Formula  Space group  Case  Theory  Remark  HSE06 defect acceptor level above the VBM [eV]  Distance of the deepest charge transition level from the closer band edge, calculated with HSE06 [eV]  F donor level below the conduction band minimum (HSE06) [eV]
Tb2Ge2O7  P1  F incorporated on the O sublattice  the study of a defect in HSE06 (with r2SCAN+rVV10's lattice and size correction)  4f levels left out  3.35  2.34  2.34